First-principles data

formula	space group	method	remark	result
SrCaI4 (strontium calcium iodide)	P2/m, No. 10	r2SCAN+D3(BJ)	-	unit cell volume 258.6 Å³; number of formula units Z 1; volume per atom 43.10 Å³
TaHS2	P63/mmc, No. 194	r2SCAN+D3	-	unit cell volume 120.8 Å³; number of atoms in the cell 8; volume per atom 15.10 Å³
BiGaSe (bismuth gallium selenide)	P3m1, No. 156	r2SCAN+rVV10	-	unit cell volume (3 atoms) 83.79 Å³; volume per atom 27.93 Å³
Ag2FBr	P4/nmm, No. 129	revPBE	doubtful: it relaxed to a cell whose proportions differ from the given one's by over 8%	unit cell volume 202.1 Å³; number of atoms in the cell 8